| crystal | space group | functional | result |
|---|---|---|---|
| LaYO3 | R-3 | MACE-MPA-0 (machine-learned potential) | cell volume (hexagonal axes) 490.7 Å³; number of formula units Z 6; volume per atom 16.36 Å³ |
| Ba2TiTaO6 | P4/mmm | PW91 | unit cell volume (Z = 1) 136.1 Å³ |
| Zr3Ni4Si3Ge | Imm2 | SG4 | unit-cell volume 311.0 Å³; number of formula units Z 2; volume per atom 14.14 Å³ |
| tetragonal zircon BiVO4 | I41/amd | PBEsol | cell volume V (24 atoms) 341.7 Å³; volume per atom 14.24 Å³ |
| Au2AgPdIn2 | C2 | MACE-MPA-0 (machine-learned potential) | unit-cell volume (Z = 2) 226.1 Å³ |
| alpha-B2O3 | P3121 | r²SCAN | conventional cell volume (Z = 3) 137.4 Å³ |
| TiFe3N | P4/mmm | r²SCAN | volume of the conventional unit cell 56.30 Å³; number of formula units Z 1 |
| Sc3AuGa2 | P4/mmm | r²SCAN | conventional cell volume 113.8 Å³; number of atoms in the cell 6 |
| Ba3ZrTiSnO9 | Amm2 | PBE+U | unit cell volume (Z = 2) 433.5 Å³ |
| corderoite (Hg3S2Cl2) | I213 | PBEsol | unit cell volume 717.8 Å³; number of formula units Z 4 |
| MnAl | P4/mmm | PET-OMat-S (machine-learned potential) | volume of the unit cell (Z = 1) 26.59 Å³; volume per atom 13.29 Å³ |
| Mg6InAl | P4/mmm | mBEEF | cell volume 169.8 Å³; number of formula units Z 1 |
| TaV6Al | Amm2 | r²SCAN | unit cell volume 227.0 Å³; number of atoms in the cell 16 |
| GaAlAsSb | P3m1 | PET-OMAD-S (machine-learned potential) | conventional cell volume 102.4 Å³; number of formula units Z 1 |
| Ti4AlSn | C2/m | r²SCAN | unit-cell volume (Z = 2) 209.3 Å³; volume per atom 17.44 Å³ |
| Cu2RhF6 | Pnnm | r²SCAN | cell volume V (Z = 2) 230.6 Å³ |
| cubic BaTiO3 | Pm-3m | PET-MAD-S 1.6 (machine-learned potential) | volume of the unit cell (Z = 1) 63.70 Å³; volume per atom 12.74 Å³ |
| TiWO5 | Amm2 | LDA | unit cell volume 177.5 Å³; number of atoms in the cell 14 |
| calcite-type AlBO3 | - | PBE | cell volume V (hexagonal axes, Z = 6) 244.5 Å³ |
| ScTi2N3 | Immm | AM05 | unit cell volume (12 atoms) 117.8 Å³ |
| Mg2PtPd | P4/mmm | PBEsol | cell volume 61.59 Å³; number of formula units Z 1; volume per atom 15.40 Å³ |
| scheelite-type BaMoO4 | I41/a | SevenNet-0 (machine-learned potential) | cell volume 421.0 Å³; number of atoms in the cell 24; volume per atom 17.54 Å³ |
| RbCuHgCl4 | P21/m | r²SCAN+rVV10 | cell volume (Z = 2) 352.0 Å³; volume per atom 25.14 Å³ |
| ZnMn2S3 | Cm | r²SCAN+rVV10 | volume of the conventional unit cell (Z = 2) 236.3 Å³; volume per atom 19.69 Å³ |